When sodium hexafluorotitanate (Na2TiF6) in P-3m1 is calculated with r2SCAN meta-GGA, the cell volume V is 358.8 Å³ and the number of atoms in the cell is 27.
When Ba2CuTeO6 in C2/m is calculated with BEEF-vdW (remark: it relaxed far from the starting structure), the cell volume V (40 atoms) is 613.2 Å³.
We ran DFT (PBEsol) on KAuBr2 (potassium gold bromide) in R-3m and found that its unit cell volume (hexagonal axes) is 530.0 Å³ and its number of formula units Z is 3.
When Mo13C10 (molybdenum carbide) in Immm is calculated with r2SCAN meta-GGA, the unit cell volume (46 atoms) is 510.6 Å³.